Computed values

hexagonal La3BeVS7 [P63] by r²SCAN → mean Bader effective charge QB of La 1.95 e, mean Bader effective charge QB of Be 1.68 e, mean Bader effective charge QB of V 1.49 e, mean Bader effective charge QB of S -1.29 e